Simulation summary

PBEsol predicts that spinel ZnCr2Se4 has a unit cell volume (Z = 8) of 1131 Å³.

r2SCAN predicts that orthorhombic CaMgPd (Pnma) has a unit cell volume (Z = 4) of 267.4 Å³.